DFT results

crystal  space group  theory  plasma frequency [eV]  Fermi velocity vF (rms) [×10⁵ m/s]  product of electrical resistivity ρ and carrier mean free path λ [×10⁻¹⁶ Ω m²]  ωp,min [eV]  largest principal plasma frequency [eV]  figure of merit ρλ along the optimal transport axis [×10⁻¹⁶ Ω m²]
SnZn₃Ca₂  Fmmm  r²SCAN  3.34  5.20  24.6  2.99  3.63  20.3